First-principles data

With r2SCAN+rVV10, we obtain for orthorhombic Ru2Si(010) on tetragonal MoO2(100) a W_sep of 2.17 J/m², a shortest nearest-neighbour distance across the interface of 1.73 Å and a contact potential difference Φ(Ru2Si) − Φ(MoO2) of -1.41 eV.
With r2SCAN+rVV10, we obtain for P-4m2 InGaP2(112) [zincblende (110)] on P-4m2 InGaAs2(112) [zincblende (110)], fit 2 a W_sep of 1.66 J/m², a smallest atom-to-atom distance between the two slabs of 2.39 Å and an interface dipole potential step of 0.10 eV.
With r2SCAN+rVV10, we obtain for cubic TiN(100) on orthorhombic Ca2Ge(100) (remark: this method failed a lab check: work of separation) a W_sep of 0.749 J/m².
With r2SCAN+rVV10, we obtain for orthorhombic RuSb2(101) on monoclinic GdTaO4(11-1) a W_sep of 0.73 J/m², a shortest nearest-neighbour distance across the interface of 2.18 Å and an interface dipole barrier of 0.28 eV.
Calculations on cubic Ag(100) on tetragonal BiOF(001) with r2SCAN+rVV10 (remark: this method failed a lab check: work of separation) yield a W_sep of 0.628 J/m².
With r2SCAN+rVV10, we obtain for tetragonal NbO2(100) on tetragonal CdSnAs2(101) a W_sep of 0.570 J/m², a shortest nearest-neighbour distance across the interface of 2.27 Å and an interface dipole barrier of -0.435 eV.
With r2SCAN+rVV10, we obtain for Cd(0001) deposited on Sr-terminated orthorhombic perovskite-type SrHfO3(101) (remark: this method failed a lab check: a work of adhesion's change between two substrates) a W_sep of 0.69 J/m², an adhesion energy Wad (capped at twice the metal's surface energy) of 0.69 J/m² and an angle of contact of 60 deg.
With r2SCAN+rVV10, we obtain for cubic Mo(110) on orthorhombic ZrSi2(010) a W_sep of 5.27 J/m², a shortest nearest-neighbour distance across the interface of 2.55 Å and a contact potential difference Φ(Mo) − Φ(ZrSi2) of -0.626 eV.
Calculations on cubic SrTl(111) on tetragonal InBi(001) with r2SCAN+rVV10 yield a W_sep of 1.14 J/m², a shortest nearest-neighbour distance across the interface of 3.14 Å and a contact potential difference Φ(SrTl) − Φ(InBi) of -1.94 eV.
Calculations on Pa-3 MgTe2(110) on Pm-3m SrTiO3(110) with r2SCAN+rVV10 yield a W_sep of 0.948 J/m², a shortest nearest-neighbour distance across the interface of 1.96 Å and an interface dipole barrier of 1.04 eV.
With r2SCAN+rVV10, we obtain for Cm AlGa3N4(010) [wurtzite (11-20)] on R-3 MnTiO3(01-12) a W_sep of 2.73 J/m², a shortest nearest-neighbour distance across the interface of 1.82 Å and an interface dipole barrier of 0.39 eV.
Calculations on F-43m BeSe(110) on I-42d CuAlS2(110), fit 2 with r2SCAN+rVV10 yield a W_sep of 0.23 J/m², a smallest atom-to-atom distance between the two slabs of 2.13 Å and an interface dipole potential step of -0.15 eV.
Calculations on cubic ZrRh3(110) on orthorhombic AlGaN2(100) [wurtzite (11-20)] with r2SCAN+rVV10 (remark: this method failed a lab check: work of separation) yield a W_sep of 2.49 J/m².
Calculations on cubic K2Te(110) on cubic Ca3BiN(110) with r2SCAN+rVV10 yield a W_sep of 0.513 J/m², a shortest nearest-neighbour distance across the interface of 2.82 Å and an interface dipole barrier of 0.127 eV.
Calculations on orthorhombic Ca2SiO4(100) on cubic RbBr(100), fit 2 with r2SCAN+rVV10 yield a W_sep of 0.623 J/m², a shortest nearest-neighbour distance across the interface of 2.70 Å and an interface dipole barrier of -1.16 eV.
Calculations on Cu3Au(111) deposited on rock salt-type KCl(110) with r2SCAN+rVV10 (remark: this method failed a lab check: a work of adhesion's change between two substrates) yield a W_sep of 0.46 J/m², an adhesion energy Wad (capped at twice the metal's surface energy) of 0.46 J/m² and an angle of contact of 136 deg.
Calculations on cubic NaI(100) on orthorhombic P(010) with r2SCAN+rVV10 yield a W_sep of 0.255 J/m², a shortest nearest-neighbour distance across the interface of 3.62 Å and an interface dipole barrier of -0.0875 eV.
With r2SCAN+rVV10, we obtain for hexagonal NiAs(10-10) on trigonal Te(10-10) (remark: this method failed a lab check: work of separation) a W_sep of 0.67 J/m².
Calculations on P42/mnm SnO2(100) on Pbam Ca2SnO4(101), fit 2 with r2SCAN+rVV10 yield a W_sep of 1.39 J/m², a shortest nearest-neighbour distance across the interface of 2.06 Å and an interface dipole barrier of 2.14 eV.
With r2SCAN+rVV10, we obtain for orthorhombic Cu2CdSiS4(010) on trigonal Mg3Nb6O11(10-10) a W_sep of 0.985 J/m², a shortest nearest-neighbour distance across the interface of 1.93 Å and an interface dipole barrier of -0.306 eV.
Calculations on cubic NaBr(110) on hexagonal AgAlO2(10-10), fit 2 with r2SCAN+rVV10 yield a W_sep of 0.374 J/m², a shortest nearest-neighbour distance across the interface of 2.46 Å and an interface dipole barrier of -0.193 eV.
Calculations on cubic PbTiO3(100) on cubic MgO(100) with r2SCAN+rVV10 yield a W_sep of 0.802 J/m², a shortest nearest-neighbour distance across the interface of 1.89 Å and an interface dipole barrier of 0.497 eV.
Calculations on Al(111) deposited on orthorhombic perovskite-type YAlO3(001) with r2SCAN+rVV10 (remark: this method failed a lab check: a work of adhesion's change between two substrates) yield a W_sep of 1.29 J/m², an adhesion energy Wad (capped at twice the metal's surface energy) of 1.29 J/m² and an angle of contact of 75.3 deg.
Calculations on tetragonal CuAlSe2(110) on cubic SnTe(110) with r2SCAN+rVV10 yield a W_sep of 0.41 J/m², a shortest nearest-neighbour distance across the interface of 2.68 Å and an interface dipole barrier of 0.62 eV.
With r2SCAN+rVV10, we obtain for trigonal Se(10-10) on cubic InP(111)B a W_sep of 0.77 J/m², a shortest nearest-neighbour distance across the interface of 2.26 Å and an interface dipole barrier of -0.04 eV.
With r2SCAN+rVV10, we obtain for cubic Li(110) on cubic TiRu(110) a W_sep of 2.16 J/m², a shortest nearest-neighbour distance across the interface of 2.69 Å and a contact potential difference Φ(Li) − Φ(TiRu) of -1.41 eV.
With r2SCAN+rVV10, we obtain for cubic HfB12(111) on hexagonal BaAl2O4(0001) (remark: this method failed a lab check: work of separation) a W_sep of 1.74 J/m².
Calculations on orthorhombic GeSe(100) on orthorhombic BaGeO3(001) with r2SCAN+rVV10 yield a W_sep of 0.55 J/m², a shortest nearest-neighbour distance across the interface of 2.00 Å and an interface dipole barrier of 1.64 eV.
Calculations on Pm-3m YMg(100) on Fm-3m VN(100) with r2SCAN+rVV10 yield a W_sep of 2.27 J/m², a shortest nearest-neighbour distance across the interface of 2.27 Å and a contact potential difference Φ(YMg) − Φ(VN) of -0.73 eV.
Calculations on Im-3m Li(110) on P6/mmm NbAu2(10-10), fit 3 with r2SCAN+rVV10 yield a W_sep of 3.00 J/m², a shortest nearest-neighbour distance across the interface of 2.50 Å and a contact potential difference Φ(Li) − Φ(NbAu2) of -2.16 eV.
With r2SCAN+rVV10, we obtain for hexagonal Hf3Al3C5(0001) on cubic CaS(100) (remark: this method failed a lab check: work of separation) a W_sep of 0.891 J/m².
Calculations on I41/amd HfSiO4(110) on P42/mnm SnO2(101) with r2SCAN+rVV10 yield a W_sep of 1.78 J/m², a shortest nearest-neighbour distance across the interface of 1.76 Å and an interface dipole barrier of 0.534 eV.